r²SCAN predicts that MnScTi2O6 (R3) has a unit cell volume (hexagonal axes) of 325.5 Å³, a number of atoms in the cell of 30 and a volume per atom of 10.85 Å³.

rVV10 gives CoTe (P4/nmm) a cell volume V of 87.41 Å³, a number of formula units Z of 2 and a volume per atom of 21.85 Å³.

MACE-MPA-0 (machine-learned potential) predicts that V3Nb3Pt2 (Pmm2) has a unit cell volume (8 atoms) of 126.9 Å³ and a volume per atom of 15.86 Å³.

r2SCANh gives Sr4MnSn5O16 (C2/m) a volume of the unit cell (Z = 2) of 754.0 Å³ and a volume per atom of 14.50 Å³.

HSE gives Nb2V3Mo (R-3m) a cell volume (hexagonal axes) of 276.3 Å³, a number of formula units Z of 3 and a volume per atom of 15.35 Å³.

r2SCAN+rVV10 predicts that Ge2MoS7 (C2/m) has a volume of the conventional unit cell of 887.2 Å³, a number of atoms in the cell of 40 and a volume per atom of 22.18 Å³.

r²SCAN predicts that CaGeTe2 (Fd-3m) has a unit cell volume (64 atoms) of 1920 Å³.

MACE-MPA-0 (machine-learned potential) gives KLaHf2O6 (C2/m) a unit cell volume of 382.2 Å³ and a number of atoms in the cell of 20.

HISS gives VWCN (Amm2) a volume of the unit cell of 148.3 Å³, a number of atoms in the cell of 16 and a volume per atom of 9.266 Å³.

GGA-PBEsol predicts that ZnMgS2 (P4/mmm) has a volume of the conventional unit cell (4 atoms) of 66.35 Å³ and a volume per atom of 16.59 Å³.

r²SCAN gives Cu3Sn2S2 (R-3m) a unit cell volume (hexagonal axes) of 373.8 Å³ and a number of atoms in the cell of 21.

r²SCAN gives Al6MoO12 (R-3) a cell volume (hexagonal axes) of 514.3 Å³, a number of formula units Z of 3 and a volume per atom of 9.023 Å³.